Computed values

SOGGA11 gives IrAgCu3 (space group Cm, monoclinic) a unit-cell volume (Z = 2) of 141.0 Å³.
MACE-MPA-0 (machine-learned potential) gives Sc2TaCo3 (space group P4/mmm, tetragonal) a unit-cell volume (Z = 1) of 89.80 Å³ and a volume per atom of 14.97 Å³.
PBE gives FeCo3B4 (space group Pm, monoclinic) a unit-cell volume of 62.33 Å³ and a number of atoms in the cell of 8.
r2SCAN gives Ta2W (space group I4/mmm, tetragonal) a unit-cell volume of 103.4 Å³ and a number of atoms in the cell of 6.
r²SCAN+SOC gives Nb6VAl (space group Cmmm) a unit-cell volume of 274.7 Å³, a number of atoms in the cell of 16 and a volume per atom of 17.17 Å³.
PBE+D3(BJ) predicts that Sb4S3SeTe2 (space group Pm, monoclinic) has a unit-cell volume of 266.5 Å³ and a number of formula units Z of 1.
N12 predicts that antimony(III) oxide fluoride (space group R-3m, rhombohedral) has a unit-cell volume (hexagonal axes) of 277.9 Å³ and a number of formula units Z of 6.
r2SCAN predicts that SrMg2Zn2 (space group I4/mmm, tetragonal) has a unit-cell volume (10 atoms) of 240.1 Å³.
HSE06+D3 predicts that CdGa2SiAs4 (space group I-42m, tetragonal) has a unit-cell volume of 360.6 Å³, a number of atoms in the cell of 16 and a volume per atom of 22.54 Å³.
r2SCAN gives Sc5Ir3 (space group P63/mcm, hexagonal) a unit-cell volume (Z = 2) of 305.1 Å³ and a volume per atom of 19.07 Å³.
PET-OMat-S (machine-learned potential) gives HgMg3Te4 (space group Cm, monoclinic) a unit-cell volume of 562.2 Å³ and a number of formula units Z of 2.
PET-OMAD-S (machine-learned potential) gives CdAgSb (space group F-43m) a unit-cell volume (Z = 4) of 281.1 Å³.
HSE06 predicts that Rb2TeBr4I2 (space group I4/m, tetragonal) has a unit-cell volume of 732.2 Å³ and a number of formula units Z of 2.
HSE12 gives Ti2ZnGa (space group I4/mmm, tetragonal) a unit-cell volume (8 atoms) of 123.0 Å³.
PET-MAD-S 1.6+D3(BJ) (machine-learned potential) gives Sr2ZnS3 (space group Pnma) a unit-cell volume (24 atoms) of 556.1 Å³.
PBEsol predicts that Cd4Pb2S3Se3 (space group P3m1, trigonal) has a unit-cell volume (12 atoms) of 350.3 Å³.
PBEsol gives GaAlAsSb (space group P3m1, trigonal) a unit-cell volume of 103.9 Å³ and a number of formula units Z of 1.
r²SCAN+D3(BJ) gives ZrPt2S3Se3 (space group P3m1, trigonal) a unit-cell volume (Z = 1) of 192.1 Å³.
r²SCAN+U predicts that magnesium wolframate (space group C2/m, monoclinic) has a unit-cell volume of 646.1 Å³ and a number of atoms in the cell of 48.
PBE gives tetragonal SrTiO3 (space group I4/mcm) a unit-cell volume (Z = 4) of 243.9 Å³.
r2SCAN gives Bi3Ga5O12 (space group Ia-3d, cubic) a unit-cell volume (160 atoms) of 1970 Å³.
LDA gives Zn2SeTe (space group P3m1, trigonal) a unit-cell volume (4 atoms) of 96.11 Å³.
r2SCAN gives Mg3RuO6 (space group R-3, rhombohedral) a unit-cell volume (hexagonal axes, 60 atoms) of 640.8 Å³.
MS2 gives AuAg (space group P-6m2) a unit-cell volume (Z = 1) of 33.92 Å³.